First-principles data

monoclinic CsKO (C2/m, #12), (001) facet, 6.8-Å-thick slab
functional: LDA
remark: doubtful: it includes the strain energy of another functional's geometry
γ_surf: 0.3 J m⁻²

MnP-type PtGe, (011) facet, outermost layer Ge, subsurface Pt
functional: r²SCAN
γ_surf: 0.9 J m⁻²

hexagonal MnNiAs (P-62m, #189), (10-10) facet, outermost layer Mn, subsurface As
functional: r²SCAN
γ_surf: 1.2 J m⁻²

rhombohedral Y6Pt7Ag (R-3, #148), (4-3-11) facet
functional: r²SCAN
γ_surf: 1.2 J m⁻²

monoclinic HfZr4O (C2/c, #15), (110) facet
functional: r²SCAN
γ_surf: 2.0 J m⁻²

cubic Ba2SbBr (Fd-3m, #227), (100) facet
functional: r²SCAN+rVV10
γ_surf: 0.4 J m⁻²

triclinic Bi12AuTa3O28 (P1, #1), (100) facet
functional: r²SCAN
γ_surf: 0.6 J m⁻²

trigonal Hf2ZrSiC4 (P3m1, #156), (11-20) facet, 5.2-Å-thick slab
functional: r²SCAN+SOC
remark: doubtful: it includes the strain energy of another functional's geometry
γ_surf: 1.9 J m⁻²

Zn2PtO4 (Cm), (22-1) surface
functional: r²SCAN
remark: may be polar
γ_surf: 1.5 J m⁻²

BaSr (P-3m1), (10-10) surface, 14.7 Å film
functional: r²SCAN+SOC
γ_surf: 0.4 J m⁻²

tetragonal CaMnBeP2 (P4/nmm, #129), (104) facet
functional: r²SCAN
remark: may be polar
γ_surf: 0.7 J m⁻²

monoclinic Ba3Fe2O8 (C2/m, #12), (110) facet
functional: r²SCAN
remark: may be polar
γ_surf: 0.6 J m⁻²

orthorhombic CdBeTe2 (Pna2_1, #33), (120) facet
functional: r²SCAN+rVV10
γ_surf: 0.4 J m⁻²

defect chalcopyrite ZnGa2S4 (I-4, #82), (100) facet, outermost layer a half-occupied layer of S, subsurface ZnGa2
functional: r²SCAN
γ_surf: 0.6 J m⁻²

monoclinic Ni3PdSi4 (P2_1/m, #11), (001) facet, outermost layer Si, subsurface Ni
functional: r²SCAN
γ_surf: 1.7 J m⁻²

orthorhombic Lu3SnSe2 (Immm, #71), (001) facet
functional: r²SCAN
γ_surf: 0.7 J m⁻²